Computed values

Task: estimate the r2SCAN+rVV10 result for the 189Os Mössbauer spectrum of rhombohedral OsLa6CaI12 [R-3, no. 148].
Answer: δ(Os) relative to the ¹⁸⁹Ir source -3.09 mm/s